According to r2SCAN+rVV10+SOC, CdPo (cadmium polonide) (F-43m, No. 216) has a unit cell volume (Z = 4) of 305.2 Å³.

At the DFT (r2SCAN) level, Mn3V4C2 (I4/mmm, No. 139) shows a unit cell volume of 205.2 Å³, a number of formula units Z of 2 and a volume per atom of 11.40 Å³.

According to r2SCAN+rVV10, Ga7Rb (R-3m, No. 166) has a unit cell volume (hexagonal axes, 48 atoms) of 1061 Å³.

According to DFT (r2SCAN), ZnCN2 (zinc carbodiimide) (Fdd2, No. 43) has a unit cell volume of 418.2 Å³ and a number of atoms in the cell of 32.

According to PET-MAD-S 1.6 (machine-learned potential), NaK3N4I2 (Cm, No. 8) has a unit cell volume of 539.7 Å³ and a number of formula units Z of 2.

At the DFT-PBE level, Al2FeLaO6 (P4/mmm, No. 123) shows a unit cell volume of 104.1 Å³ and a number of atoms in the cell of 10.

At the MACE-MPA-0 (machine-learned potential) level, Pb3SeTe2 (C2/c, No. 15) shows a unit cell volume (Z = 4) of 808.6 Å³ and a volume per atom of 33.69 Å³.

At the r2SCAN+rVV10 level, SiSb4 (P-3m1, No. 164) shows a unit cell volume (Z = 16) of 2295 Å³.

At the DFT (LDA) level, Ba2TaSnO6 (P4/mmm) shows a unit cell volume (10 atoms) of 144.8 Å³ and a volume per atom of 14.48 Å³.

According to DFT (r2SCAN), SmLi2 (P63/mmc, No. 194) has a unit cell volume (12 atoms) of 297.8 Å³.

At the PBE+D3 level, tremolite Ca2Mg5Si8O24H2 shows a unit cell volume of 912.7 Å³ and a number of atoms in the cell of 82.

At the DFT (r2SCAN) level, FePSe (P21/c, No. 14) shows a unit cell volume (12 atoms) of 173.2 Å³.

According to revPBE, wurtzite AlN (P63mc) has a unit cell volume of 43.05 Å³, a number of formula units Z of 2 and a volume per atom of 10.76 Å³.

At the bond-order (force field) level, ZnCdTe2 (P-4m2) shows a unit cell volume of 122.4 Å³ and a number of atoms in the cell of 4.

At the r2SCAN+U level, wurtzite cobaltous oxide shows a unit cell volume of 47.72 Å³, a number of formula units Z of 2 and a volume per atom of 11.93 Å³.

At the DFT (r2SCAN) level, In2NP (Pmn21, No. 31) shows a unit cell volume (Z = 2) of 160.7 Å³.

At the r2SCAN+D4 level, Cd(OH)2 (P-3m1) shows a unit cell volume of 48.95 Å³, a number of formula units Z of 1 and a volume per atom of 9.790 Å³.

At the MACE-MPA-0 (machine-learned potential) level, Ba2RuNbO6 (Fm-3m) shows a unit cell volume of 554.0 Å³ and a number of formula units Z of 4.

According to DFT (r2SCAN), double perovskite IrMgGd2O6 has a unit cell volume (20 atoms) of 233.6 Å³ and a volume per atom of 11.68 Å³.

According to DFT-PBEsol, PbGaNi2Fe4 (P-4m2, No. 115) has a unit cell volume of 100.1 Å³ and a number of formula units Z of 1.

According to MACE-MPA-0 (machine-learned potential), HfSiC2 (R3m, No. 160) has a unit cell volume (hexagonal axes) of 161.4 Å³, a number of atoms in the cell of 12 and a volume per atom of 13.45 Å³.

According to PET-MAD-S 1.6+D3(BJ) (machine-learned potential), Sb3AsSe8 (Cm, No. 8) has a unit cell volume (Z = 2) of 651.1 Å³.

At the r2SCAN+rVV10 level, MnO (manganous oxide) (I-4m2, No. 119) shows a unit cell volume of 50.48 Å³, a number of atoms in the cell of 4 and a volume per atom of 12.62 Å³.

At the DFT (r2SCAN) level, CaBePH (P3m1) shows a unit cell volume (4 atoms) of 54.16 Å³.

According to SevenNet-0 (machine-learned potential), InZn3Ca (Fmm2, No. 42) has a unit cell volume (20 atoms) of 424.1 Å³.

According to DFT-PBE, SnGe2Si5 (Pm, No. 6) has a unit cell volume (8 atoms) of 182.8 Å³ and a volume per atom of 22.85 Å³.

According to r2SCAN+rVV10, Ra2PbBi2 (Immm) has a unit cell volume (10 atoms) of 408.4 Å³.

At the SG4 level, Co2RhNb (P4/mmm, No. 123) shows a unit cell volume of 49.93 Å³ and a number of atoms in the cell of 4.

According to SevenNet-0 (machine-learned potential), LaBa2AsO6 (Fm-3m, No. 225) has a unit cell volume (Z = 4) of 612.7 Å³.

At the DFT-PBEsol level, Zn2Au2Sr (P4/nmm, No. 129) shows a unit cell volume of 207.5 Å³ and a number of atoms in the cell of 10.

According to DFT-PBEsol, Pt4GeSi (P-6m2) has a unit cell volume of 89.62 Å³, a number of atoms in the cell of 6 and a volume per atom of 14.94 Å³.

According to DFT (r2SCAN), LaPtNbO6 (Pc) has a unit cell volume (72 atoms) of 927.4 Å³.